DFT results

Ti$_6$SnGeN$_2$ (space group Amm2, No. 38), 1:1 superlattice by r2SCAN -> E$_{form}$ -1.16 eV per atom
LaRhPtGe2 (space group P4/nmm) by r2SCAN -> E$_{form}$ -1.03 eV per atom
MgTaPt$_2$ (space group P4/mmm, No. 123) by r2SCAN -> E$_{form}$ -0.80 eV per atom
AlSe (space group R-3m) by r²SCAN+rVV10 -> E$_{form}$ -0.81 eV per atom
potassium disilicate (K$_2$Si$_2$O$_5$) (space group Cc, No. 9) by r2SCAN -> E$_{form}$ -2.73 eV per atom; vs measured: formation enthalpy -2508.7 kJ/mol (monoclinic, 298 K)
barium cyanamide (BaCN$_2$) (space group Pnma, No. 62) by r2SCAN -> E$_{form}$ -0.94 eV per atom; vs measured: BaCN2 (phase not stated): formation enthalpy -63.8 kcal/mol (298 K)
C$_7$H$_6$N$_4$S (space group P$\bar{1}$, No. 2) by LDA (remark: doubtful: it includes the strain energy of another functional's geometry) -> E$_{form}$ 0.02 eV per atom
Cs$_3$Li$_2$PuCl$_9$ (space group P$\bar{3}$m1, No. 164) by r²SCAN+U -> E$_{form}$ -2.19 eV per atom
half-Heusler TiIrAs (space group F$\bar{4}$3m, No. 216) by PBEsol -> E$_{form}$ -0.84 eV per atom
Na$_3$WO$_4$Cl (space group P4/nmm, No. 129) by r2SCAN -> E$_{form}$ -2.28 eV per atom
Mn3SnC (space group Cmcm) by SevenNet-l3i5 (machine-learned potential) -> E$_{form}$ -0.03 eV per atom
LaPt$_2$GaGe (space group P4/nmm, No. 129) by r2SCAN -> E$_{form}$ -1.06 eV per atom
Zr6ZnO (space group P-1) by r2SCAN -> E$_{form}$ -0.76 eV per atom
AgLaSn (space group P4/nmm, No. 129) by optB86b-vdW -> E$_{form}$ -0.64 eV per atom
Sn$_2$ZrGe$_3$Se$_{12}$ (space group P1, No. 1) by MACE-MPA-0 (machine-learned potential) -> E$_{form}$ -0.38 eV per atom
FrSmZnSe3 (space group Cmcm) by r²SCAN+rVV10 -> E$_{form}$ -1.63 eV per atom